Simulation summary

Within r²SCAN+rVV10, Rb2Tl2Te3 (C2/m) is found to have a hull distance of 59 meV atom⁻¹, an atomization energy per atom of 2.66 eV/atom, an electronic density of states at the Fermi level N(E_F) of 0.02 per eV per atom, a band-structure Sommerfeld coefficient γ_band of 0.35 mJ/(mol K²), a ρ_calc of 5.30 g/cm^3 and a heat of formation with spin-orbit effects included of -0.665 eV/atom.
TiN (P63/mmc) was studied in r2SCAN meta-GGA, where its hull distance equals 110 meV atom⁻¹, its atomization energy per atom equals 6.57 eV/atom, its electronic density of states at the Fermi level N(E_F) equals 0.48 per eV per atom, its band-structure Sommerfeld coefficient γ_band equals 2.26 mJ/(mol K²) and its ρ_calc equals 4.62 g/cm^3. Measurements on TiN (Fm-3m) find a Sommerfeld coefficient of 2.5 mJ/(mol K²) (low-temperature specific heat). Measurements on TiN (NaCl type, Fm-3m) find a cohesive energy of 6.6 eV per atom. Measurements on TiN (cubic (fcc), Fm-3m) find a density of 5.4 g/cm³.
Within r2SCAN meta-GGA, Ca3YAu4 (Im-3m) is found to have a hull distance of 41 meV atom⁻¹, an atomization energy per atom of 3.85 eV/atom, an electronic density of states at the Fermi level N(E_F) of 0.64 per eV per atom, a band-structure Sommerfeld coefficient γ_band of 12.08 mJ/(mol K²), a ρ_calc of 8.93 g/cm^3 and a heat of formation with spin-orbit effects included of -0.851 eV/atom.
NiPtGe2 (Pmc21) was studied in r2SCAN meta-GGA, where its hull distance equals 9 meV atom⁻¹, its atomization energy per atom equals 4.89 eV/atom, its electronic density of states at the Fermi level N(E_F) equals 0.27 per eV per atom, its band-structure Sommerfeld coefficient γ_band equals 2.56 mJ/(mol K²), its ρ_calc equals 11.15 g/cm^3 and its heat of formation with spin-orbit effects included equals -0.352 eV/atom.